With DFT (r2SCAN), we obtain for ScZr2Rh (I4/mmm) a 3d orbital population per Sc atom (occupied states) of 1.7, a centre of gravity of the occupied Sc 3d states with respect to the Fermi energy of -1.80 eV, a 4d orbital population per Zr atom (occupied states) of 3.1, a centre of gravity of the occupied Zr 4d states with respect to the Fermi energy of -1.44 eV, a 4d orbital population per Rh atom (occupied states) of 8.4 and a centre of gravity of the occupied Rh 4d states with respect to the Fermi energy of -2.94 eV.